Computed values

At the r²SCAN with HSE06 band edges level, Cl(O) in AlVO4 (aluminum orthovanadate) (P-1) (on the 2i (0.48, 0.38, 0.29) site) (remark: further charges may be stable) shows a (0/+1) CTL above the VBM of 3.05 eV and a donor ionization energy (0/+1) of 1.67 eV.
According to HSE06 hybrid DFT, C on Si's site next to F on O's site in alpha-quartz SiO2 (P3221) has a (0/+1) CTL above the VBM of 5.09 eV, a donor ionization energy (0/+1) of 2.69 eV, an acceptor ionization energy (-1/0) of 6.45 eV and a (-1/0) CTL below the CBM of 1.34 eV.
According to r²SCAN+rVV10 with HSE06 band edges, V(Tl) in Tl3BSe3 (P21/m) (2e site (0.19, 0.25, 0.02)) has an acceptor ionization energy (-1/0) of 0.01 eV and a (-1/0) CTL below the CBM of 1.22 eV.
At the r²SCAN with HSE06 band edges level, Si(V) in YVO4 (yttrium vanadate) (Cmcm) (remark: further charges may be stable) shows an acceptor ionization energy (-1/0) of 1.22 eV and a (-1/0) CTL below the CBM of 3.66 eV.